aluminium (P6/mmm)
functional: PBE
volume of the unit cell (3 atoms): 51.49 Å³

zincblende gallium(III) phosphide
functional: PBEsol
volume of the unit cell: 160.6 Å³
number of atoms in the cell: 8

InRu2Ta (P4/mmm)
functional: PBEsol
volume of the unit cell: 63.37 Å³
number of atoms in the cell: 4

Hg2Cd4SeSTe4 (C222)
functional: Stillinger-Weber (force field)
volume of the unit cell: 747.9 Å³
number of atoms in the cell: 24

TaTi3Mo4 (Pmmm)
functional: HISS
remark: doubtful: it relaxed to a cell whose proportions differ from the given one's by over 8%
volume of the unit cell (8 atoms): 126.5 Å³

Sn2AuSrSi (I4mm)
functional: HSE06
volume of the unit cell: 245.9 Å³
number of formula units Z: 2
volume per atom: 24.59 Å³

Hf2N2Se (P-3m1)
functional: r²SCAN
volume of the unit cell (5 atoms): 74.85 Å³

Ru2SrP2 (I4/mmm)
functional: LDA
volume of the unit cell (10 atoms): 172.7 Å³

In3NaRb2Te6 (P-3m1)
functional: r2SCAN+rVV10
volume of the unit cell: 399.4 Å³
number of formula units Z: 1

PbMg4 (P-3m1)
functional: r²SCAN
volume of the unit cell: 120.9 Å³
number of formula units Z: 1
volume per atom: 24.18 Å³

BaGa3Au2 (P-3m1)
functional: LDA
volume of the unit cell: 127.0 Å³
number of formula units Z: 1

HgCd2BeTe4 (I-42m)
functional: HSE06
volume of the unit cell: 503.7 Å³
number of formula units Z: 2

beryllium dihydride (I-42d)
functional: PBEsol+D3
volume of the unit cell (Z = 4): 83.94 Å³

rutile stannic oxide
functional: PET-OMat-S (machine-learned potential)
volume of the unit cell (Z = 2): 75.76 Å³

Pd7Sr3B2 (R-3m)
functional: r²SCAN
volume of the unit cell (hexagonal axes, Z = 3): 634.0 Å³
volume per atom: 17.61 Å³

TiNbO4 (I-4m2)
functional: MACE-MPA-0 (machine-learned potential)
volume of the unit cell (12 atoms): 150.1 Å³
volume per atom: 12.50 Å³